DFT results

According to DFT (r2SCAN), Sc4Si2C [C2/m] has a states at the Fermi level per eV per atom of its element (Sc 3d) of 0.57, a states at the Fermi level per eV per atom of its element (Si 3p) of 0.15 and a states at the Fermi level per eV per atom of its element (C 2p) of 0.097.
At the DFT (r2SCAN) level, Ca2LaAg3 [Cmmm] shows a states at the Fermi level per eV per atom of its element (Ca 3d) of 0.54, a states at the Fermi level per eV per atom of its element (La 5d) of 1.25, a states at the Fermi level per eV per atom of its element (La 4f) of 0.14 and a states at the Fermi level per eV per atom of its element (Ag 4d) of 0.045.
According to DFT (r2SCAN), Ca6Pd2Al [Immm] has a states at the Fermi level per eV per atom of its element (Ca 3d) of 0.44, a states at the Fermi level per eV per atom of its element (Pd 4d) of 0.091 and a states at the Fermi level per eV per atom of its element (Al 3p) of 0.76.
According to r²SCAN+rVV10, CuTa2Se5 [Cmcm] has a states at the Fermi level per eV per atom of its element (Cu 3d) of 0.12, a states at the Fermi level per eV per atom of its element (Ta 5d) of 1.20 and a states at the Fermi level per eV per atom of its element (Se 4p) of 0.21.
According to DFT (r2SCAN), Sc2CuAl3 [P6_3/mmc] has a states at the Fermi level per eV per atom of its element (Sc 3d) of 1.22, a states at the Fermi level per eV per atom of its element (Cu 3d) of 0.12 and a states at the Fermi level per eV per atom of its element (Al 3p) of 0.24.
According to DFT (r2SCAN), Ca2CuAuAs2 [P-6m2] has a states at the Fermi level per eV per atom of its element (Ca 3d) of 0.024, a states at the Fermi level per eV per atom of its element (Cu 3d) of 0.004, a states at the Fermi level per eV per atom of its element (Au 5d) of 0.010, a states at the Fermi level per eV per atom of its element (As 4s) of 0.001 and a states at the Fermi level per eV per atom of its element (As 4p) of 0.021.
At the DFT (r2SCAN) level, Ba2PdPt2 [C2/c] shows a states at the Fermi level per eV per atom of its element (Ba 5d) of 0.21, a states at the Fermi level per eV per atom of its element (Pd 4d) of 0.19 and a states at the Fermi level per eV per atom of its element (Pt 5d) of 0.19.
According to DFT (r2SCAN), SrAg10Zn2 [Fmmm] has a states at the Fermi level per eV per atom of its element (Sr 4d) of 0.53, a states at the Fermi level per eV per atom of its element (Ag 4d) of 0.035 and a states at the Fermi level per eV per atom of its element (Zn 3d) of 0.007.
At the DFT (r2SCAN) level, Mg4PdAg [F-43m] shows a states at the Fermi level per eV per atom of its element (Pd 4d) of 0.13 and a states at the Fermi level per eV per atom of its element (Ag 4d) of 0.032.
At the DFT (r2SCAN) level, Sc2Pd3Si2 [Pbam] shows a states at the Fermi level per eV per atom of its element (Sc 3d) of 0.42, a states at the Fermi level per eV per atom of its element (Pd 4d) of 0.13 and a states at the Fermi level per eV per atom of its element (Si 3p) of 0.28.
According to DFT (r2SCAN), MnPd2As [Fm-3m] has a states at the Fermi level per eV per atom of its element (Mn 3d) of 0.24, a states at the Fermi level per eV per atom of its element (Pd 4d) of 0.26, a states at the Fermi level per eV per atom of its element (As 4s) of 0.066 and a states at the Fermi level per eV per atom of its element (As 4p) of 0.50.
According to DFT (r2SCAN), La4RhPt2 [C2/m] has a states at the Fermi level per eV per atom of its element (La 5d) of 0.81, a states at the Fermi level per eV per atom of its element (La 4f) of 0.084, a states at the Fermi level per eV per atom of its element (Rh 4d) of 0.18 and a states at the Fermi level per eV per atom of its element (Pt 5d) of 0.10.